First-principles data

crystal  space group  method  result
Ba₂TaS₂Se₂  No. 139  r2SCAN  unit cell volume (Z = 2) 382.0 Å³
antifluorite Li₂Se  -  PBE  unit cell volume 216.5 Å³; number of formula units Z 4
TiVMo₂N₂  No. 44  PBEsol  unit cell volume (Z = 2) 135.0 Å³
Al₂TeSe  No. 160  SevenNet-l3i5+D3(BJ) (machine-learned potential)  unit-cell volume (hexagonal axes) 344.4 Å³; number of atoms in the cell 12
rock salt BaTe  No. 225  r2SCAN  volume of the conventional unit cell (8 atoms) 352.3 Å³; volume per atom 44.04 Å³
NaAgAl₂F₈  No. 11  HSE06  conventional cell volume 296.6 Å³; number of atoms in the cell 24
SrAuAs  No. 194  PBE  unit cell volume 152.3 Å³; number of atoms in the cell 6
MnO(OH)  No. 4  r²SCAN+rVV10  conventional cell volume 73.20 Å³; number of atoms in the cell 8; volume per atom 9.150 Å³
BaPdGe  No. 198  r2SCAN  conventional cell volume (12 atoms) 315.2 Å³
PtIn₂Zn  No. 123  PBEsol  cell volume (Z = 1) 72.95 Å³; volume per atom 18.24 Å³
Al₂TaMo₂N₆  No. 63  r2SCAN  unit cell volume 435.2 Å³; number of atoms in the cell 44; volume per atom 9.890 Å³
In₂Al₂P₃Bi  No. 38  LDA  cell volume 396.2 Å³; number of atoms in the cell 16; volume per atom 24.77 Å³
V₅W₂Cr  No. 139  MACE-MPA-0 (machine-learned potential)  conventional cell volume (16 atoms) 222.3 Å³
ZrSi₅C₄Ge₂  No. 146  MACE-MPA-0 (machine-learned potential)  cell volume (hexagonal axes) 505.7 Å³; number of formula units Z 3
NiSe  Cmcm  r2SCAN  volume of the conventional unit cell 129.8 Å³; number of formula units Z 4
PtTiNb₂S₈  No. 156  LDA  unit-cell volume 212.7 Å³; number of atoms in the cell 12